crystal & method & remark & unrelaxed work of separation W$_{sep}$ [J m⁻²] & height of the monolayer above the substrate surface [Å] & contact work function [eV] & change in E$_{vac}$ after adding the 2D layer [eV] \\
\hline
NbS$_{2}$–single-layer MoSi$_{2}$N$_{4}$ interface & r²SCAN+rVV10 & - & 0.329 & 3.28 & 6.28 & -0.828 \\
monolayer SnSe2 on TaN(110) & r²SCAN+rVV10 & the sheet didn't stay whole & 5.97 & 2.21 & 4.42 & 0.718 \\
TaSe$_{2}$–single-layer MoSe$_{2}$ interface & r²SCAN+rVV10 & - & 0.311 & 3.42 & 5.61 & -0.205 \\
Au(100)–single-layer WSSe (S side down) interface & r²SCAN+rVV10 & - & 0.676 & 2.73 & 5.179 & -1.145 \\
IrO$_{2}$(110)–single-layer ZrS$_{2}$ interface & r²SCAN+rVV10 & - & 0.389 & 2.264 & 6.039 & -0.135 \\
Pt(111)–single-layer InSe interface & r²SCAN+rVV10 & - & 0.944 & 2.431 & 5.856 & -1.121 \\